r2SCAN meta-GGA predicts that Ga4AlP3As2 (Imm2, no. 44) has a unit cell dimension a of 3.921 Å, a unit-cell parameter b of 19.60 Å, a lattice constant c of 5.536 Å, a ρ of 4.283 g/cm³ and a mean distance to the closest neighbouring atom of 2.379 Å.
r2SCAN meta-GGA predicts that a (001)-oriented Pd4Ag3 surface (I4/mmm, no. 139) (d_slab = 14.0 Å) has a density of states within about 0.2 eV of the Fermi energy of 0.773 states/eV per atom.
r2SCAN+rVV10 gives Zr2Ti2CrN5 (I4/mmm, no. 139) a density of states within about 0.4 eV of the Fermi energy of 0.371 states/eV per atom, a spin polarisation near the Fermi level of 6.39 % and a highest spin magnetic moment among all atomic sites of 2.734 Bohr magnetons.
r2SCAN+rVV10 predicts that C2/m Ga4GeO8(001) on P42/mnm GeO2(110) has a work of separation (WoS) of 2.30 J/m^2, a shortest distance across the interface of 1.89 Å and an interface dipole of -0.708 eV.
r2SCAN meta-GGA predicts that V9Te8 (P1) has a me* of 13.00 mₑ.
r2SCAN meta-GGA predicts that Y2SiSe (C2/c, no. 15) has an Y 4d orbital occupancy per atom of 2.0, a normalized first moment of the occupied Y 4d projected density of states about EF of -2.55 eV, a Si 3p orbital occupancy per atom of 3.3, a normalized first moment of the occupied Si 3p projected density of states about EF of -1.31 eV, a Se 4p orbital occupancy per atom of 4.7 and a normalized first moment of the occupied Se 4p projected density of states about EF of -3.96 eV.
r2SCAN meta-GGA gives LaYMg (Cmcm, no. 63) an abs. cross section per particle volume (small sphere in water, 400–700 nm) of 18 μm²/μm³ and an abs. cross section per particle volume (small sphere in water, 700–1350 nm) of 5.2 μm²/μm³.
r2SCAN with HSE06 band edges predicts that F at the O position (FO) in wolframite-type scandium tantalate (4g site at (0.24, 0.12, 0.59)) has a number of unpaired electrons per defect of charge +1 of 0.00, a number of unpaired electrons per defect of charge 0 of 1 and a number of unpaired electrons per defect of charge -1 of 0.00.
r2SCAN meta-GGA gives a (311)-oriented cubic spinel zinc thioaluminate surface (terminated by a half-occupied layer of Al over 3 S) an E − E_VBM of occupied surface states of 0.99 eV and a direction-averaged surface stress (tensile positive) of 0.3 N/m.
r2SCAN meta-GGA predicts that FeNiSi (Pnma, no. 62) has a Vzz at the Fe nucleus of -3.96 ×10²¹ V/m², an EFG asymmetry parameter η at the Fe site of 0.08, a Vzz at the Ni nucleus of -0.41 ×10²¹ V/m², an EFG asymmetry parameter η at the Ni site of 0.89, an abs(CQ) for Ni of 1.59 MHz and a frequency of the uppermost Ni NQR line of 0.896 MHz.
HSE06 hybrid DFT predicts that H at the O position (HO) in a-O0.6667Ge0.3333 (site average) (remark: this method missed its lab check; a learned potential made the glass) has an Et − EV, vertical transition 0 → +1 of 1.29 eV, an EC − Et, vertical transition 0 → +1 of 3.93 eV, an Et − EV, vertical transition -1 → 0 of 2.59 eV and an EC − Et, vertical transition -1 → 0 of 2.65 eV.
r2SCAN+rVV10 predicts that Tl3YBi2S6 (C2/m, no. 12) has an effective mass of electrons at an angle of 8° to [10−1] of 0.20 mₑ and an effective mass of electrons in the plane perpendicular to that direction of 0.35 mₑ.
HSE06 hybrid DFT gives Mg at the Al position (MgAl) in GaAlF6 (R-3, no. 148) (remark: further charges may be stable) an ε(0/1−) − Ev of 1.23 eV and an Ec − ε(0/1−) of 7.70 eV.
RS-DDH predicts that AlB3N4 (Cm, no. 8) (uniaxial strain ∥ [100]: +0.8%) has a calculated band gap of 4.28 eV.
r2SCAN+rVV10 predicts that GaSF (P3m1, no. 156) has an exfoliation energy normalised by in-plane area of 29.4 meV/Å², an exfoliation energy E_exf of 112 meV atom⁻¹, a work function difference ΔΦ between the two faces of the monolayer of 3.28 eV, an out-of-plane distance between a layer's outermost nuclei of 2.71 Å and a strain ε of the layer when freed from the bulk of -0.5 %.
DFT (PBEsol) predicts that InGaSTe2 (Cc, no. 9) (biaxially strained by -1.5% in the (001) plane) has a strain energy of 2.659 meV atom⁻¹ and an average in-plane normal stress (+ tensile, − compressive) of -0.993 GPa.